Computed values

formula & symmetry & functional & result \\
\hline
Cu₂MgSiTe₄ & I-4 & r²SCAN+rVV10 & unit cell volume 438.7 Å³; number of atoms in the cell 16 \\
InGaP₂ & P3m1 & r2SCAN meta-GGA & volume of the conventional unit cell 91.77 Å³; number of formula units Z 1 \\
La(NH₂)I₂ & Cmcm & r²SCAN+D4 & volume of the unit cell (24 atoms) 605.0 Å³ \\
Cs₃KH₄O₄ & P1 & DFT (PBEsol) & unit-cell volume 200.2 Å³; number of atoms in the cell 12; volume per atom 16.68 Å³ \\
YMn₂Al₂C & P4/mmm & r2SCAN meta-GGA & cell volume 91.38 Å³; number of formula units Z 1 \\
BrI & Cmcm & r²SCAN+D3(BJ) & volume of the unit cell 298.0 Å³; number of formula units Z 4; volume per atom 37.25 Å³ \\
K₂SF₄Cl₂ & I4/m & HSE03 & conventional cell volume (Z = 2) 398.2 Å³ \\
BaPbSn₂O₆ & P4/mmm & DFT (PBEsol) & unit-cell volume 138.4 Å³; number of formula units Z 1; volume per atom 13.84 Å³ \\